First-principles data

## crystalline AgIr on amorphous HfSiO4 with 2 O/nm² between them
r2SCAN with HSE06 band edges results
remark: a learned potential made the glass; doubtful
hole barrier: 3.238 eV

## InN (space group F-43m), +2% uniaxial strain along [110]
SOGGA11 results
calculated band gap: 0.00 eV
measured: unstrained InN (zincblende, F-43m): band gap = 0.61 eV (direct)

## Na2CuBe2O4 (space group C2/m)
r2SCAN shifted to the HSE06 gap results
refractive index at 589 nm (at 24° from c): 1.62
refractive index at 589 nm (at 19° from a): 1.72
refractive index at 589 nm (along b): 1.81

## monoclinic As2CoNiZr4 (space group Pm, monoclinic)
r2SCAN meta-GGA results
nearest neighbours (Ni–As): 2.42 Å
nearest neighbours (Co–As): 2.46 Å
nearest neighbours (Zr–Co): 2.64 Å
nearest neighbours (Zr–Ni): 2.69 Å

## rhombohedral S2Sn (space group R-3m, rhombohedral)
r2SCAN+rVV10 results
rms displacement along one axis at 0 K (Sn): 0.039 Å
rms displacement along one axis at 0 K (S): 0.052 Å

## orthorhombic LaPt2Sc3 (space group Pmc2_1, orthorhombic)
r2SCAN meta-GGA results
electrons per atom (filled shells, Pt 5d): 8.9
band centre from the Fermi level (filled shells, Pt 5d): -3.80 eV

## tetragonal Al2AsCaIr2O6SbSr3 (space group P4mm, tetragonal)
Eliashberg theory (on r2SCAN's linear response, with PBEsol's spin-orbit correction) results
coherence length without defects in r2SCAN, with any correction for spin-orbit coupling: 24 nm
product of λ and the phonons' mean square energy in r2SCAN, with any correction for spin-orbit coupling: 225 meV²
logarithmic mean energy of the phonons that couple in r2SCAN, with any correction for spin-orbit coupling: 7.0 meV

## VW8 (space group I4/mmm)
r2SCAN meta-GGA results
interband ε2 (0.5 eV): 14
interband ε2 (0.75 eV): 24
interband ε2 (1 eV): 29
interband ε2 (1.25 eV): 31
interband ε2 (1.5 eV): 29
interband ε2 (2 eV): 26

## amorphous Si82B18 oxynitride with 25% N
r2SCAN+rVV10 results
remark: a learned potential made the glass; the cells have voids
longitudinal speed of sound: 7.01 km/s
transverse speed of sound: 4.10 km/s

## monoclinic FePS (space group P2_1/c, monoclinic), F_{S}
r2SCAN with HSE06 band edges results
emission width at 300 K (electron capture at charge +1): 0.27 eV

## trigonal AsBiRb2Sn2 (space group P3m1, trigonal)
HSE06 hybrid DFT results
calculated least direct gap: 0.27 eV
calculated band gap with spin-orbit coupling: 0.00 eV

## LaCuSi (space group I41md)
r2SCAN meta-GGA results
unscreened plasma energy of free electrons: 2.12 eV
least unscreened plasma energy over polarisations: 2.00 eV
lowest plasmon: 13.52 eV
sunlight absorbed by an opaque piece: 50 %
daylight through a 10 nm film: 33 %
width of hyperbolic range: 0.00 eV

## monoclinic Al11MgRh (space group C2/m, monoclinic)
r2SCAN meta-GGA results
mean Bader basin volume (Mg): 7.4 Å³
mean Bader basin volume (Rh): 33.4 Å³
mean Bader basin volume (Al): 15.8 Å³

## CaGeSe2 (space group P21/m)
r2SCAN+rVV10 shifted to the HSE06 gap results
refractive index at 589 nm (at 35° from c): 3.44
refractive index at 589 nm (at 16° from a): 3.78
refractive index at 589 nm (along b): 4.85

## hexagonal Ge2Ir3SiTi3 (space group P-62m, hexagonal)
r2SCAN meta-GGA results
field gradient Vzz (Ti): -1.15 ×10²¹ V/m²
field gradient's asymmetry (Ti): 0.35
quadrupole coupling size (Ti): 6.89 MHz
highest NQR line (Ti): 1.46 MHz
field gradient's asymmetry (Ge): 0.00

## CaMg2Pd3 (space group P4/mmm)
r2SCAN meta-GGA results
electrons per atom (filled shells, Pd 4d): 9.7
band centre from the Fermi level (filled shells, Pd 4d): -3.04 eV

## Ti2NiPtGe2 (space group Pm)
r2SCAN meta-GGA results
electron mass (at 2° from a): 0.95 m_e
electron mass (along b): 1.4 m_e
electron mass (at 2° from the normal to the ab plane): 5.6 m_e

## NaAuH3 (space group P-1)
r2SCAN+rVV10 results
formation energy: -0.13 eV per atom

## interface between W and GaAs (110)
r2SCAN meta-GGA results
interface energy: 1.90 J/m²

## rhombohedral Ba3LaO6Rh (space group R-3c, rhombohedral)
r2SCAN meta-GGA results
static dielectric constant: 17.2

## triclinic CoEu2O14S2Te2 (space group P-1, triclinic)
r2SCAN meta-GGA results
magnetic moment: 0.62 μB per atom

## tetragonal HgO
r2SCAN meta-GGA results
formation energy: -0.24 eV per atom
measured: HgO (Pnma): formation enthalpy = -21.4 kcal/mol (298 K)

## Hf2V3Ru (space group P63/mmc)
r2SCAN meta-GGA results
field gradient Vzz (Hf): -2.56 ×10²¹ V/m²
field gradient's asymmetry (Hf): 0.00
quadrupole coupling size (Hf): 208 MHz
highest NQR line (Hf): 44.6 MHz
field gradient Vzz (V): 1.51 ×10²¹ V/m²
field gradient's asymmetry (V): 0.59

## monoclinic Ba2O6Rb2U (space group C2/m, monoclinic)
r2SCAN shifted to the HSE06 gap results
refractive index at long wavelengths: 1.76
electronic permittivity: 3.11
refractive index at 589 nm: 1.80
birefringence at long wavelengths: 0.089
birefringence at 589 nm: 0.097
Abbe number: 34